Computed values

* Nb3AsTe3 [P63/m]: r2SCAN mean linear thermal expansion (1000 K) 11.5 ppm/K